Computed values

Compound	Symmetry	System	Method	Remark	Cleaving energy [J m-2]
Lu2CAt2	P-3m1, #164	sheet, 3 layers thick	r2SCAN+D3(BJ)	-	0.33
HfTa2TiSe8	Cm	sheet, 1 layer	r2SCAN+D3(BJ)	-	0.43
ordered Sn0.5Ge0.5Se2	C2/c, #15	sheet, 2 layers thick	r2SCAN+D3(BJ)	-	0.34
PtVS4	C2/m, #12	sheet, 2 layers thick	r2SCAN+D3(BJ)	-	0.48
14H-PbI2	P3m1	sheet, 1 layer	rVV10	-	0.25
MoSSe	Pnnm, #58	sheet, 3 layers thick	r2SCAN+D3(BJ)	-	0.48
Ga2In2Se5Te	Cm, #8	sheet, 2 layers thick	r2SCAN+D3(BJ)	-	0.32
USb2O6	C2/m, #12	sheet, number of layers: 1	rVV10	-	0.67
AuAgCl4	C2/c, #15	sheet, 2 layers thick	rVV10	-	0.32
ZrSe2	P-6m2, #187	sheet, number of layers: 1	HSE06+D3	-	0.54
SiSbTe3	R-3, #148	sheet, number of layers: 1	r2SCAN+D3(BJ)	-	0.29
CdV2Cl6	C2/m, #12	sheet, 2 layers thick	rVV10	not the ground state	0.27
HgTeSe2	C2/m	sheet, 5 layers	rVV10	-	0.60
Nb2TiSnS8	Cm, #8	sheet, number of layers: 1	rVV10	-	0.44
SiTe	R-3m, #166	sheet, 2 layers thick	DFT-LDA	-	0.19
SiBiTe3	P-31m	sheet, 2 layers	r2SCAN+D3(BJ)	-	0.28
TiZrHfS6	Cm, #8	sheet, number of layers: 1	PET-OMat-S+D3(BJ) (machine-learned potential)	-	0.43
monoclinic VTe2	C2/m	sheet, 2 layers	rVV10	doubtful	0.57
In3SeF7	P3m1, #156	sheet, number of layers: 1	PET-MAD-S 1.6+D3(BJ) (machine-learned potential)	-	0.10
Sr2TeBr2	R-3m, #166	sheet, 2 layers thick	r2SCAN+D3(BJ)	-	0.17
In2PbF4	I4/mmm	sheet, 3 layers	r2SCAN+rVV10	-	0.47
PuI3	Cmcm	sheet, 2 layers	rVV10	-	0.32
AsS2	C2	sheet, 3 layers	r2SCAN+D3(BJ)	-	0.32
Mn2PbI6	C2/m, #12	sheet, number of layers: 1	r2SCAN+D3(BJ)	-	0.19
ordered MoSe1.5Te0.5	Pm, #6	sheet, 2 layers thick	r2SCAN+rVV10	-	0.35
PtSnHfS6	P312, #149	sheet, 2 layers thick	r2SCAN+rVV10	-	0.27
ScSiSe3	R-3	sheet, 1 layer	r2SCAN+D3(BJ)	-	0.31
Mo2Sn2S5Se3	Cm, #8	sheet, number of layers: 1	rVV10	-	0.42
NiCl2	P6_3mc, #186	sheet, number of layers: 1	r2SCAN+rVV10	-	0.23
ordered MoS1.5Te0.5	P2/m, #10	sheet, 2 layers thick	PET-OMat-S+D3(BJ) (machine-learned potential)	-	0.59
TaHf2Se6	R-3, #148	sheet, number of layers: 1	rVV10	-	0.43
AlSCl	P3m1, #156	sheet, number of layers: 1	r2SCAN+D3(BJ)	-	0.24